DFT results

HfIr₇ in Fm3̄m, no. 225; hybrid DFT (HSE06); unit cell volume (32 atoms): 466.2 Å³
Ba₂SeTe in P4/mmm, no. 123; hybrid DFT (HSE06); unit cell volume: 161.1 Å³; number of formula units Z: 1
LaCuAuGa₂ in I4̄m2, no. 119; r2SCAN+SOC; unit cell volume (10 atoms): 196.6 Å³
Sc₃Au₂Zn₃ in P6̄2m, no. 189; hybrid DFT (HSE06); unit cell volume: 153.9 Å³; number of formula units Z: 1